Calculated properties

SrAlF5 in C2/c was studied in r2SCAN meta-GGA, where its unit cell volume (Z = 4) equals 407.7 Å³. InAlPAs in R3m was studied in GFN1-xTB (tight binding), where its unit cell volume (hexagonal axes) equals 284.1 Å³, its number of atoms in the cell equals 12 and its volume per atom equals 23.67 Å³. Cu2HgHfTe4 in P31 was studied in HSEsol, where its unit cell volume equals 692.2 Å³ and its number of formula units Z equals 3. Within r2SCAN+D3(BJ), Ca2Ge in Fm-3m is found to have a unit cell volume of 363.9 Å³ and a number of formula units Z of 4.